DFT results

| Formula | Space group | Theory | Remark | Magnetic moment per atom [μB per atom] |
|---|---|---|---|---|
| AuNi₂ | #164 | r2SCAN-L | - | 0.42 |
| rubidium zirconate (Rb₂ZrO₃) | #62 | r2SCAN+rVV10 | - | 0.00 |
| SrCu(SeO4)2 | P-1 | DFT (r2SCAN) | - | 0.00 |
| MgNi₂Pd₉Te₂ | #99 | DFT-PBEsol | the magnetic order is undecided | 0.16 |